Q: What does r²SCAN give for ScCuIn (Pmma)?
A: The wavelength of the reflectance dip is 400 nm and the reflectivity at the dip is 47 %.

Task: estimate the r²SCAN result for ScMg2Ag2 (Cmmm).
Answer: wavelength of the reflectance dip 660 nm and reflectivity at the dip 56 %

Q: What does r²SCAN give for MgPtGe (F-43m)?
A: The wavelength of the reflectance dip is 400 nm and the reflectivity at the dip is 21 %.

Task: estimate the r²SCAN result for Ba2AgAl2 (#15).
Answer: wavelength of the reflectance dip 410 nm and reflectivity at the dip 47 %